Computed values

Within DFT (r2SCAN), Cr2RhC in R-3m, no. 166 is found to have a total spin moment per formula unit of 0.00 μB. Within DFT (r2SCAN), FePb2 in I4/mcm is found to have a M_tot of 2.84 μB per formula unit. Within DFT (r2SCAN), Ba2RuNbO6 in P4/mmm, no. 123 (remark: another spin order may be lower) is found to have a net magnetic moment of 1.16 μB per formula unit. Within DFT (PBE), W3Mn2C in R32, no. 155 (remark: another spin order may be lower) is found to have a magnetic moment of 0.99 μB per formula unit.